Ge1 In2 N4 Zn1 (space group I-42m) (at 300 K) was studied in DFT-r2SCAN, where its frequency below which heat is carried in 100 nm grains (50%) equals 94 cm-1 and its frequency below which heat is carried in 100 nm grains (90%) equals 167 cm-1.

As1 Cd1 K1 (space group P4/nmm) (at 300 K) was studied in r²SCAN+rVV10, where its frequency below which heat is carried in 100 nm grains (50%) equals 47 cm-1 and its frequency below which heat is carried in 100 nm grains (90%) equals 128 cm-1.

Within DFT-r2SCAN, Cu1 Ga3 P2 Se2 (space group P-4m2) (at 300 K) is found to have a frequency below which heat is carried in 100 nm grains (50%) of 76 cm-1 and a frequency below which heat is carried in 100 nm grains (90%) of 128 cm-1.

Within DFT-r2SCAN, Be1 S4 Zn3 (space group I-42m) (at 300 K) is found to have a frequency below which heat is carried in 100 nm grains (50%) of 74 cm-1 and a frequency below which heat is carried in 100 nm grains (90%) of 129 cm-1.

Al1 Au1 Se2 (space group P4_2/m) (at 300 K) was studied in r²SCAN+rVV10, where its frequency below which heat is carried in 100 nm grains (50%) equals 41 cm-1 and its frequency below which heat is carried in 100 nm grains (90%) equals 189 cm-1.

O3 Te1 (space group Pnna) (at 600 K) was studied in DFT-r2SCAN, where its frequency below which heat is carried in 100 nm grains (50%) equals 79 cm-1 and its frequency below which heat is carried in 100 nm grains (90%) equals 224 cm-1.

F4 Li1 Yb1 (space group I4_1/a) (at 300 K) was studied in DFT-r2SCAN, where its frequency below which heat is carried in 100 nm grains (50%) equals 61 cm-1 and its frequency below which heat is carried in 100 nm grains (90%) equals 289 cm-1.

Within r²SCAN+U, SrCrVO5 (space group C2/c) (at 600 K) is found to have a frequency below which heat is carried in 100 nm grains (50%) of 84 cm-1 and a frequency below which heat is carried in 100 nm grains (90%) of 388 cm-1.